[G0W0@HSE06] As4 Cd1 [P2_1/c, no. 14], start: HSE06: lowest direct HSE06+G0W0 bandgap = 0.64 eV, G0W0 offset of the lowest direct gap above the band gap (HSE06 starting point) = 0.24 eV
[G0W0@HSE06] Al1 Nb3 O9 [P-6c2, no. 188]: lowest direct HSE06+G0W0 bandgap = 7.12 eV, G0W0 offset of the lowest direct gap above the band gap (HSE06 starting point) = 0.09 eV
[G0W0@HSE06] BiMg2GaO6 [R3], start: HSE06: lowest direct HSE06+G0W0 bandgap = 3.69 eV, G0W0 offset of the lowest direct gap above the band gap (HSE06 starting point) = 0.11 eV
[G0W0@HSE06] Na4CdO3 [Cc]: lowest direct HSE06+G0W0 bandgap = 3.65 eV, G0W0 offset of the lowest direct gap above the band gap (HSE06 starting point) = 0.00 eV
[G0W0@HSE06] Cd5 F4 H6 O8 Pb1 [P1, no. 1]: lowest direct HSE06+G0W0 bandgap = 3.53 eV, G0W0 offset of the lowest direct gap above the band gap (HSE06 starting point) = 0.10 eV